According to isotropic Eliashberg theory in r²SCAN, Ba5YO6 (C2/m) has a T_c from the isotropic Eliashberg equations using r2SCAN with any SOC correction applied of 0.0 K.